Computed values

Calculations on orthorhombic ordered LaGe1.5Si0.5 (Fmmm) with r2SCAN meta-GGA yield an unscreened plasma energy of the conduction electrons of 4.48 eV, a minimum principal-axis bare plasma energy ħω_p,min of 3.00 eV, a lowest plasmon excitation energy of 13.60 eV, a −ε1/ε2 at 633 nm of 0.23, a solar energy absorption of an opaque layer of 40 % and a fraction of daylight transmitted by a 10-nm-thick film of 28 %.